DFT results

* Si5Sn3 (Cm): PBEsol unit-cell volume 399.1 Å³, number of formula units Z 2, volume per atom 24.94 Å³
* Ge3Nb4 (C2/m): r2SCAN unit-cell volume (Z = 10) 1164 Å³